First-principles data

Crystal; Symmetry; Method; Result
L12-ordered Fe₃Pt; -; EAM (force field); "unit-cell volume 47.73 Å³; number of atoms in the cell 4"
BeHgCuTe₃; Imm2; DFT-r2SCAN; unit-cell volume (12 atoms) 325.8 Å³
Sc₂TiRu₃Si₃; Amm2; DFT-r2SCAN; unit-cell volume (18 atoms) 268.3 Å³
Sr₂YInTe₄; P2/m; DFT-PBEsol; "unit-cell volume 269.9 Å³; number of formula units Z 1; volume per atom 33.74 Å³"
Cd2Zn2SeTe3; Amm2; DFT-PBEsol; "unit-cell volume 471.6 Å³; number of formula units Z 2; volume per atom 29.48 Å³"
LiScTe₂; R3̄m; DFT-r2SCAN; unit-cell volume (hexagonal axes, Z = 3) 314.9 Å³
MoRh2; I4/mmm; DFT-PBEsol; "unit-cell volume 84.48 Å³; number of atoms in the cell 6"
Cr2TaNbC4; R-3m; DFT-r2SCAN; unit-cell volume (hexagonal axes, 24 atoms) 244.7 Å³